{"formula": "V2Ru", "sg": "I4/mmm", "xc": "PBEsol", "electronic DOS in a window of about ±0.2 eV centered on the Fermi energy [states/eV per atom]": 0.725, "mean magnitude of the group velocity on the Fermi surface [10⁵ m/s]": 4.273, "G_VRH [GPa]": 115.7, "Young's modulus (Voigt–Reuss–Hill average) [GPa]": 301.9, "elastic constant C11 [GPa]": 435.3, "elastic constant C12 [GPa]": 178.7}
{"formula": "intermetallic Zr2AuCu", "sg": "Pmm2", "xc": "HSE06", "electronic DOS in a window of about ±0.2 eV centered on the Fermi energy [states/eV per atom]": 0.876, "mean magnitude of the group velocity on the Fermi surface [10⁵ m/s]": 3.119}
{"formula": "Ti3Ir2ZnGaAl2", "sg": "Amm2", "xc": "LDA", "electronic DOS in a window of about ±0.2 eV centered on the Fermi energy [states/eV per atom]": 0.779}
{"formula": "intermetallic PdPt4", "sg": "C2/m", "case": "+1% strain along [010], no Poisson relaxation", "xc": "PBEsol", "electronic DOS in a window of about ±0.2 eV centered on the Fermi energy [states/eV per atom]": 1.854, "E_strain [meV atom⁻¹]": 1.719, "uniaxial stress (+ tensile, − compressive) [GPa]": 3.459}
{"formula": "ordered Nb0.5Ta0.5", "sg": "Cmmm", "xc": "PBEsol", "electronic DOS in a window of about ±0.2 eV centered on the Fermi energy [states/eV per atom]": 1.404, "mean magnitude of the group velocity on the Fermi surface [10⁵ m/s]": 5.393, "direction-averaged Drude plasma frequency [eV]": 8.831, "directionally averaged resistivity–mean free path product [10⁻¹⁶ Ω m²]": 4.155}
{"formula": "ordered GeS1.5Te0.5", "case": "two-dimensional (2D) nanosheet, in-plane εxx = εyy = +1.6%", "xc": "WC", "electronic DOS in a window of about ±0.2 eV centered on the Fermi energy [states/eV per atom]": 0.235}
{"formula": "CdGeAs2", "sg": "P-4m2", "xc": "MN12-SX", "electronic DOS in a window of about ±0.2 eV centered on the Fermi energy [states/eV per atom]": 0.071}
{"formula": "BaFeRhP2 (barium iron rhodium phosphide)", "sg": "I-4m2", "case": "+1% strain along [001], no Poisson relaxation", "xc": "r²SCAN", "electronic DOS in a window of about ±0.2 eV centered on the Fermi energy [states/eV per atom]": 0.365}